Simulation summary

## PdPtSn₄ (space group No. 123)
HSE06 results
elastic modulus C33: 148.7 GPa
elastic modulus C44: 24.71 GPa
ν (Hill average): 0.367
longitudinal wave speed cL in a polycrystal: 3.836 km s⁻¹
polycrystalline transverse sound velocity: 1.758 km s⁻¹
Debye temperature ΘD from the average sound velocity: 209.0 K

## hcp Dy (space group P63/mmc)
MS2 results
elastic modulus C33: 88.6 GPa
elastic modulus C44: 26.3 GPa
elastic modulus C66: 26.7 GPa
measured: C33 78 GPa (α, hcp, 300 K), C44 24.3 GPa (hcp, single crystal, 298 K), C66 26.4 GPa (hexagonal, single crystal, 4.2 K)

## YGaSi₂ (space group No. 123)
PBEsol results
elastic modulus C33: 124.6 GPa
elastic modulus C44: 52.92 GPa
highest zone-center phonon frequency of the computed cell: 291.2 cm-1
ν (Hill average): 0.288
longitudinal wave speed cL in a polycrystal: 5.374 km s⁻¹
polycrystalline transverse sound velocity: 2.933 km s⁻¹

## V₄AuAlB₂ (space group No. 187), at the lattice parameters of V₄AuAlC₂
PBEsol results
elastic modulus C33: 367.4 GPa
elastic modulus C44: 124.4 GPa
ν (Hill average): 0.281
longitudinal wave speed cL in a polycrystal: 6.792 km s⁻¹
polycrystalline transverse sound velocity: 3.748 km s⁻¹
Debye temperature ΘD from the average sound velocity: 544.5 K

## Ca3CuAl3Ge2 (space group P-62m)
PBEsol results
elastic modulus C33: 134.1 GPa
elastic modulus C44: 65.86 GPa
ν (Hill average): 0.177
longitudinal wave speed cL in a polycrystal: 5.964 km s⁻¹
polycrystalline transverse sound velocity: 3.737 km s⁻¹
Debye temperature ΘD from the average sound velocity: 452.9 K

## Ti₂SiAsTe₂ (space group No. 115)
BEEF-vdW results
elastic modulus C33: 32.84 GPa
elastic modulus C44: 12.12 GPa
ν (Hill average): 0.225

## Ti4C2PSe (space group P-6m2)
HSE06 results
elastic modulus C33: 392.1 GPa
elastic modulus C44: 175.8 GPa
ν (Hill average): 0.201
longitudinal wave speed cL in a polycrystal: 8.570 km s⁻¹
polycrystalline transverse sound velocity: 5.243 km s⁻¹
Debye temperature ΘD from the average sound velocity: 738.1 K

## VRuCoSi₃ (space group No. 160)
HSE06 results
elastic modulus C33: 328.2 GPa
elastic modulus C44: 90.37 GPa
ν (Hill average): 0.364
longitudinal wave speed cL in a polycrystal: 6.797 km s⁻¹
polycrystalline transverse sound velocity: 3.141 km s⁻¹
Debye temperature ΘD from the average sound velocity: 439.1 K

## CsInS₂ (space group No. 119)
PBEsol results
elastic modulus C33: 55.84 GPa
elastic modulus C44: 20.59 GPa
ν (Hill average): 0.269
longitudinal wave speed cL in a polycrystal: 3.626 km s⁻¹
polycrystalline transverse sound velocity: 2.038 km s⁻¹
Debye temperature ΘD from the average sound velocity: 221.0 K

## Cs2Ba2PAs (space group P4mm)
r2SCAN results
elastic modulus C33: 29.22 GPa
elastic modulus C44: 2.31 GPa
ν (Hill average): 0.343

## skutterudite IrAs₃
OFR2 results
elastic modulus C33: 286 GPa
elastic modulus C44: 87.5 GPa
elastic modulus C66: 87.5 GPa

## BaAgSeF (space group No. 129)
vdW-DF3-opt1 results
elastic modulus C33: 64.72 GPa
elastic modulus C44: 32.69 GPa
ν (Hill average): 0.304
longitudinal wave speed cL in a polycrystal: 3.720 km s⁻¹
polycrystalline transverse sound velocity: 1.972 km s⁻¹
Debye temperature ΘD from the average sound velocity: 235.5 K

## NaCl-type SmS, 4f states included as valence states
B3LYP results
elastic modulus C33: 108 GPa
elastic modulus C44: 27.0 GPa
elastic modulus C66: 27.0 GPa
measured: C44 26.9 GPa (cubic)

## ZnPbO₃ (space group No. 155)
r2SCAN results
elastic modulus C33: 200.5 GPa
elastic modulus C44: 40.69 GPa
ν (Hill average): 0.361
longitudinal wave speed cL in a polycrystal: 4.986 km s⁻¹
polycrystalline transverse sound velocity: 2.328 km s⁻¹
Debye temperature ΘD from the average sound velocity: 337.7 K